DFT results

Compound	Symmetry	System	Functional	Remark	Maximum zone-center phonon frequency (no LO-TO splitting) [cm-1]	experiment
Al₂ZrO₅	Cmcm	(001) in-plane biaxial strain of -1%	r2SCAN	without LO-TO splitting	865	-
LaAg2Al2	I4/mmm	+1.5% biaxial strain in the (110) plane, other dimensions held	HSE06	without LO-TO splitting	318	-
Mg₃Ga	Pm3̄m	-	r2SCAN	without LO-TO splitting	285	-
AgFeF₄	Cmcm	-	r²SCAN+U	without LO-TO splitting	554	-
ZrAu₇	Fm3̄m	-	PET-OMat-S (machine-learned potential)	without LO-TO splitting	160	-
hafnium trisulfide (HfS₃)	P2₁/m	shear strain of +5.4% between the [100] and [010] directions	HSE06+D3	without LO-TO splitting	554	unstrained HfS3 (P21/m): highest zone-centre phonon = 524 cm⁻¹ (298 K, Ag mode, Raman)
Y₂ScRh₃Ni₃In₃	Imm2	(010) in-plane biaxial strain of +1%	PBEsol	without LO-TO splitting	231	-
LaInAlGe2	P3m1	-	r2SCAN	without LO-TO splitting	231	-
palmierite-type strontium orthovanadate	-	(0001) in-plane biaxial strain of -3.6%	r2SCAN	without LO-TO splitting	920	-
PbSi₃	C2/m	-	PET-OMat-S (machine-learned potential)	without LO-TO splitting	481	-
Ba₂IrO₄	I4/mmm	shear strain of +3.6% between the [100] and [001] directions	HSE06	without LO-TO splitting	585	-
Na₆Be₈O₁₁	P1̄	-	r2SCAN	without LO-TO splitting	1100	-